Compound	Symmetry	System	Functional	Remark	Result
Sr2W2N5 (1 0 0) surface	#12	N-terminated, with W beneath	r2SCAN meta-GGA	-	vacuum work function 3.04 eV
Bi3InMo2O12	#15	Va_In, at the allowed chemical potentials that minimize its formation energy	r²SCAN with HSE06 band edges	further charges may be stable	ΔEf(q = +2) with the Fermi energy at the VBM 1.55 eV; ΔEf(q = +1) with the Fermi energy at the VBM 2.30 eV; ΔEf(q = 0) with the Fermi energy at the VBM 4.42 eV; ΔEf(q = -1) with the Fermi energy at the VBM 6.01 eV; ΔEf(q = -3) with the Fermi energy at the VBM 8.60 eV
PrInO3 perovskite	-	Mg_In	r²SCAN with HSE06 band edges	-	no-phonon line energy for electron trapping by the defect in charge state 0 3.59 eV; relaxation energy for electron capture in charge state 0 0.92 eV; average vibrational quantum for electron capture by a centre of charge 0 46 meV; lower-bound Huang-Rhys factor for capture of an electron by the defect with charge 0 20.0; classical activation energy for non-radiative electron capture by a centre of charge 0 1.92 eV; peak emission energy Eem for electron capture at charge 0 (if radiative) 2.66 eV
NdCu2Ge2	#139	-	rMS-RPBEl	-	D(E) averaged from about 0.2 eV below to about 0.2 eV above EF 0.632 states/eV per atom; DOS spin polarization near EF 52.78 %; max. atomic spin moment ms 2.853 μ_B
Rb2TeO2F4	#87	-	r2SCAN meta-GGA	-	lowest Γ-point phonon frequency excluding acoustic modes (imaginary reported as negative) 59.61 cm-1; mean electronic dielectric constant ε∞ 2.115; directionally averaged long-wavelength refractive index 1.454; Δn (ne − no) 0.044
Y2ScRhGa3Sn2	#38	-	r2SCAN meta-GGA	-	interband ε2 at 3 eV 18; interband ε2 at 5 eV 8.6
hexagonal La2O3	#164	F_O-O_i pair	HSE06 hybrid DFT	the host may rearrange around F_O–O_i(+1)	binding energy for F_O^{+} + O_i^{0} ⇌ (F_O-O_i)^{+} (positive = bound) -0.07 eV
CaLa2RuO6	#14	-	HSE06 hybrid DFT	-	theoretical minimum direct energy gap 1.99 eV
Cu2CdSnSe2S2	#42	Va_Cd	r²SCAN with HSE06 band edges	-	(0/−) charge transition level above the VBM 0.09 eV; (0/−) charge transition level below the CBM 0.77 eV; (−/2−) charge transition level above the VBM 0.20 eV; (−/2−) charge transition level below the CBM 0.66 eV
YCo2In	Pmma	neutral In vacancy, In-rich	r2SCAN meta-GGA	-	ΔEf 1.74 eV
ZnInAlTe4	I-4	at 300 K	r²SCAN+rVV10	-	cubic force at classical thermal amplitudes (% of harmonic) 19; percent of heat-carrying phonon scattering due to four-phonon processes 9; Wigner coherence term as a percentage of total κL 1
La2Ni3PdGa4	#115	-	r2SCAN meta-GGA	-	magnitude of e²qQ/h at the Pd site 145 MHz; highest NQR transition frequency for Pd 43.6 MHz
Sc5Cu2Te	#140	-	r2SCAN meta-GGA	-	number of electrons per f.u. not assigned to any atom 0.29
scheelite SrWO4	I41/a	Sr migration by the interstitial mechanism, charge: 2, path: the easiest	HSE06 on a learned potential's paths	-	migration barrier 0.43 eV
Zr3SSeTe4	#156	-	r²SCAN+rVV10	-	lowest Γ-point phonon frequency excluding acoustic modes (imaginary reported as negative) 19.14 cm-1
Y6Ir2AuTe3	#12	-	r²SCAN+rVV10	-	wavelength at the reflectance minimum 610 nm; dip reflectivity R_dip 26 %